We ran r2SCAN on the (1 1 0) face of clinopyroxene NaInGe2O6 (O termination above InO) and found that its calculated surface electronic gap is 3.15 eV.